RbKFeO2 (P212121) / PBE+U / volume of the conventional unit cell: 492.6 Å³ / number of formula units Z: 4
Nb2PtNi (I4/mmm) / N12 / volume of the conventional unit cell: 119.9 Å³ / number of formula units Z: 2 / volume per atom: 14.98 Å³
IrRhAl4 (C2/m, no. 12) / DFT (PBEsol) / volume of the conventional unit cell (12 atoms): 167.1 Å³ / volume per atom: 13.93 Å³
Cs4MnAs2Cl12 (R-3m, no. 166) / SevenNet-0 (machine-learned potential) / volume of the conventional unit cell (hexagonal axes, Z = 3): 1810 Å³
TaSn (F-43m) / MACE-MPA-0 (machine-learned potential) / volume of the conventional unit cell: 245.2 Å³ / number of atoms in the cell: 8
La3LuO6 (Cm, no. 8) / DFT (PBE) / volume of the conventional unit cell (20 atoms): 316.1 Å³
MgCdCl2Br2 (Cm, no. 8) / PET-OMat-S+D3(BJ) (machine-learned potential) / volume of the conventional unit cell: 310.3 Å³ / number of formula units Z: 2
Cs2Rb3InI6 (C2/m, no. 12) / r2SCAN+rVV10 / volume of the conventional unit cell (24 atoms): 1198 Å³